First-principles data

Ta3Fe8Al (P3m1) by DFT (r2SCAN) → magnetisation 1.16 T, spin polarisation at Fermi level 20 %
Li₂TlPuCl₈ (#65) by r2SCAN+rVV10 → magnetisation 0.20 T
CrW₂O₆ (#143) by r2SCAN+U → magnetisation 0.71 T
EuRh₂Ge₂ (#139) by DFT (r2SCAN) → magnetisation 0.89 T, spin polarisation at Fermi level 43 %
Ca3NiMnO6 (R-3c) by r2SCAN+U → magnetisation 0.092 T
LiTl₂Pu₃O₁₂ (#166) by DFT (r2SCAN) → magnetisation 0.039 T
Ba₃LaMg₄ (#123) by DFT (r2SCAN) → magnetisation 0.010 T, spin polarisation at Fermi level -7 %
LiAg3Ir2O6 (C2/m) by DFT (r2SCAN) → magnetisation 0.15 T, spin polarisation at Fermi level -100 %
NiO (Fm-3m) by r2SCAN+U → magnetisation 0.00 T, lead of parallel spins over the best other order -110 meV per magnetic atom
Ni₃Cu₂Zn₂ (#12) by DFT (r2SCAN) → magnetisation 0.11 T, spin polarisation at Fermi level -30 %
Cs₃Na₂LaCl₉ (#164) by r2SCAN+rVV10 → magnetisation 0.025 T, spin polarisation at Fermi level -88 %
K2NaGeF8 (P-1) by DFT (r2SCAN) → magnetisation 0.068 T
PuNi (#63) by DFT (r2SCAN) → magnetisation 1.65 T, spin polarisation at Fermi level 71 %
Mn3NiPt12 (P4/mmm) by DFT (r2SCAN) → magnetisation 0.76 T, spin polarisation at Fermi level 6 %
Tl2NpO2F4 (C2/m) by DFT (r2SCAN) → magnetisation 0.073 T
Ba₃Au (#63) by r2SCAN+rVV10 → magnetisation 0.032 T, spin polarisation at Fermi level 36 %
EuMn₄Al₈ (#139) by DFT (r2SCAN) → magnetisation 0.26 T, spin polarisation at Fermi level -49 %
Ti₅VMn₄ (#123) by DFT (r2SCAN) → magnetisation 0.17 T, spin polarisation at Fermi level -42 %
EuMnO₃ (#62) by r2SCAN+U → magnetisation 2.05 T, spin polarisation at Fermi level 100 %
Co₂GaGe (#225) by DFT (r2SCAN) → magnetisation 0.36 T, spin polarisation at Fermi level 27 %
Sc₆Al₂N (#225) by DFT (r2SCAN) → magnetisation 0.055 T, spin polarisation at Fermi level 2 %
In₁₀RhS₁₀ (#55) by r2SCAN+rVV10 → magnetisation 0.022 T, spin polarisation at Fermi level 39 %
TiMnCoSn (#216) by DFT (r2SCAN) → magnetisation 0.77 T, spin polarisation at Fermi level -65 %
CeAu2Cd (Fm-3m) by DFT (r2SCAN) → magnetisation 0.15 T, spin polarisation at Fermi level 16 %